First-principles data

According to PET-OMat-S (machine-learned potential), intermetallic Fe4Al3 [I4/mmm] has a lowest optical phonon at the zone centre (negative if imaginary) of 129.0 cm⁻¹.
According to B3LYP+SOC, sodium strontium tin chloride (Na2SrSnCl6) [R3] has a lowest optical phonon at the zone centre (negative if imaginary) of 69.71 cm⁻¹.
According to PET-OMat-S (machine-learned potential), FeRh4AuGa2 [P4/mmm] (remark: doubtful: it relaxed to a cell whose proportions differ from the given one's by over 8%) has a lowest optical phonon at the zone centre (negative if imaginary) of 72.84 cm⁻¹.
At the vdW-DF-cx level, strontium yttrium silver selenide (Sr2YAgSe4) [P2/m] shows a lowest optical phonon at the zone centre (negative if imaginary) of 29.06 cm⁻¹.
At the PET-OMAD-S+D3(BJ) (machine-learned potential) level, InSbSSe2 [P3m1] (+3% shear deformation between [11-20] and [1-100]) shows a lowest optical phonon at the zone centre (negative if imaginary) of 45.71 cm⁻¹.
At the GGA-PBEsol level, potassium hexachloroplumbate (K2PbCl6) [P-3m1] shows a lowest optical phonon at the zone centre (negative if imaginary) of -51.26 cm⁻¹.
According to HSEsol, zirconium niobium tantalum germanide (ZrNbTa2Ge2) [P4mm] has a lowest optical phonon at the zone centre (negative if imaginary) of 84.37 cm⁻¹.
At the r²SCAN level, Mg3Hf2TiIr3Ga3 [Imm2] (+1.2% biaxial strain in the (001) plane) shows a lowest optical phonon at the zone centre (negative if imaginary) of 62.86 cm⁻¹, a mean electronic relative permittivity of 18.18 and a long-wavelength refractive index (mean over directions) of 4.263.
According to r²SCAN, YCd2SbO6 [R3] (keeping the YCd2AsO6 lattice) has a lowest optical phonon at the zone centre (negative if imaginary) of 92.18 cm⁻¹, a mean electronic relative permittivity of 4.085, a long-wavelength refractive index (mean over directions) of 2.021 and a birefringence (extraordinary less ordinary index) of -0.059.
According to GGA-PBEsol, Cu2HgGeS2Te2 [Fmm2] ((010) biaxial strain, ε = -0.8%) has a lowest optical phonon at the zone centre (negative if imaginary) of 26.67 cm⁻¹.
At the HSE level, intermetallic Y3AuAg2 [P-3m1] shows a lowest optical phonon at the zone centre (negative if imaginary) of 45.53 cm⁻¹.
According to EAM (force field), intermetallic Ta3Mo5 [I4/mmm] has a lowest optical phonon at the zone centre (negative if imaginary) of 110.6 cm⁻¹.
According to MACE-MPA-0 (machine-learned potential), cesium copper germanide (Cs3CuGe4) [Pmmn] has a lowest optical phonon at the zone centre (negative if imaginary) of 18.51 cm⁻¹.
According to LDA, lithium thallium chloride (LiTlCl2) [Cmcm] has a lowest optical phonon at the zone centre (negative if imaginary) of -29.26 cm⁻¹.
According to LDA, Ca4AsSbO [I4mm] has a lowest optical phonon at the zone centre (negative if imaginary) of 90.53 cm⁻¹.
At the MACE-MPA-0 (machine-learned potential) level, intermetallic MgIrCuGa [F-43m] shows a lowest optical phonon at the zone centre (negative if imaginary) of 94.33 cm⁻¹.